Computed values

Na$_3$AgSn$_2$O$_6$ (C2/m) by HSE06 => theoretical E$_g$ 2.4 eV
RbNiBr$_3$ (P6$_3$/mmc) by r2SCAN+U+rVV10 => ΔE$_f$ -1.2 eV per atom